Crystal; Space group; System; Method; one-dimensional root-mean-square displacement of rubidium at 298 K from r2SCAN [Å]
Rb₂Pb₄O₇; P-1, No. 2; element: Rb; r²SCAN, harmonic; 0.134